DFT results

Formula	Method	Result
GaAs–AlPSb (Sb fraction 0.5625) heterointerface, pseudomorphic on GaAs(001)	HSE06+SOC	calculated bandgap of GaAs 1.30 eV; calculated bandgap of AlP$_{0.4375}$Sb$_{0.5625}$ 1.03 eV
In0.25Al0.6875Ga0.0625N/Al0.25Ga0.75N on GaN(10−10)	HSE06+SOC	calculated bandgap of In$_{0.25}$Al$_{0.6875}$Ga$_{0.0625}$N 3.551 eV; calculated bandgap of Al$_{0.25}$Ga$_{0.75}$N 3.620 eV